Calculated properties

- monoclinic Au2CaSiSTe3 [Cm]: DFT-HSE06 cell volume V 458.5 Å³, number of formula units Z 2, volume per atom 28.66 Å³
- Zr12AlIn5N6 [P-62m]: DFT-PBEsol volume of the conventional unit cell 405.5 Å³, number of atoms in the cell 24, volume per atom 16.90 Å³